Simulation summary

Crystal; Space group; Theory; Result
Pt5Ga3; Pbam; PET-MAD-S 1.6 (machine-learned potential); "unit cell volume 239.4 Å³; number of atoms in the cell 16"
rhombohedral Zn4MgS5; R3m; DFT-PBE; "unit cell volume (hexagonal axes) 622.5 Å³; number of formula units Z 3"
orthorhombic AgPdY; Pnma; r2SCAN+rVV10; "unit cell volume 242.9 Å³; number of atoms in the cell 12; volume per atom 20.24 Å³"
orthorhombic Al4TeS5; Imm2; DFT (r2SCAN); "unit cell volume 496.7 Å³; number of formula units Z 2"
monoclinic MgSr2TeO6; C2/m; DFT (r2SCAN); "unit cell volume 248.8 Å³; number of formula units Z 2"
monoclinic Ti2ZrY3N6; C2/m; hybrid DFT (HSE06); "unit cell volume 289.2 Å³; number of atoms in the cell 24; volume per atom 12.05 Å³"
AgCu3InBi; P-6m2; DFT-PBE; "unit cell volume (Z = 1) 111.1 Å³; volume per atom 18.52 Å³"
alpha-bismuth triborate; -; DFT-PBE; unit cell volume (Z = 2) 248.6 Å³
tetragonal hafnium oxide; P4_2/nmc; PET-OMat-S (machine-learned potential); "unit cell volume 67.50 Å³; number of atoms in the cell 6"
GaAlSb2; P-4m2; PBE+D3; "unit cell volume 118.7 Å³; number of formula units Z 1"
In4SbN3; Pm-3m; PET-OMAD-S (machine-learned potential); "unit cell volume (Z = 1) 137.1 Å³; volume per atom 17.14 Å³"
La3Zn4Si2; P-62m; r2SCAN+SOC; "unit cell volume 198.9 Å³; number of atoms in the cell 9"